orthorhombic Ir₃Mg (#44) by r2SCAN → unit cell volume (Z = 2) 115.1 Å³, volume per atom 14.39 Å³